DFT results

| Compound | Symmetry | System | Theory | Result |
|---|---|---|---|---|
| Ba2La3Cu2CmO10 | Amm2 | - | r²SCAN | magnetic moment per Cm site 6.33 μ_B |
| SrYAgTe2S | Cmcm | at 300 K | r²SCAN+rVV10 | κL along a 2.3 W m⁻¹ K⁻¹; b-axis lattice thermal conductivity 1.4 W m⁻¹ K⁻¹; c-axis lattice thermal conductivity 1.5 W m⁻¹ K⁻¹ |
| SrLaSbTe | R3m | - | r²SCAN+rVV10 | in-plane (ab) hole effective mass 0.58 mₑ; mh* along c 0.69 mₑ |
| ZrP2O6F2 | P-3m1 | - | r²SCAN+D3(BJ) | lowest optical phonon frequency at Γ (imaginary shown as negative) 24.22 cm^-1 |